{"compound": "YAG (Y3Al5O12)", "system": "aluminum interstitial (Al(i))", "method": "DD-RSH-CAM", "remark": "further charges may be stable", "E(3+/2+) - E_VBM [eV]": 6.50, "E_CBM - E(3+/2+) [eV]": 1.65, "E(2+/+) - E_VBM [eV]": 6.61, "E_CBM - E(2+/+) [eV]": 1.53}
{"compound": "In3AsP2", "space_group": "Cc", "system": "P vacancy, site 4a at 0.38 0.42 0.13", "method": "r2SCAN+rVV10 with HSE06 band edges", "remark": "further charges may be stable", "E(+/-) - E_VBM [eV]": 0.73, "E_CBM - E(+/-) [eV]": 0.33}
{"compound": "Al2BiSb", "space_group": "I-42d", "system": "interstitial Sb", "method": "r2SCAN+rVV10 with HSE06 band edges", "remark": "further charges may be stable", "E(2+/+) - E_VBM [eV]": 0.31, "E_CBM - E(2+/+) [eV]": 0.96, "E(+/0) - E_VBM [eV]": 0.42, "E_CBM - E(+/0) [eV]": 0.85}
{"compound": "Li3HoSb2", "space_group": "P-3m1", "system": "Sb vacancy", "method": "HSE06 hybrid DFT", "remark": "further charges may be stable; 4f levels left out", "E(+/0) - E_VBM [eV]": 0.14, "E_CBM - E(+/0) [eV]": 0.00}